DFT (r2SCAN) gives fcc osmium a unit-cell volume (4 atoms) of 56.28 Å³ and a volume per atom of 14.07 Å³. r²SCAN+rVV10 gives Sr2ErPaS6 [#14] a unit cell volume of 511.4 Å³ and a number of formula units Z of 2. DFT (PBEsol) predicts that Ti3NbMo5 [#44] has a unit cell volume (18 atoms) of 281.8 Å³ and a volume per atom of 15.66 Å³. DFT (r2SCAN) predicts that Pd8P [#65] has a unit cell volume of 269.1 Å³ and a number of atoms in the cell of 18.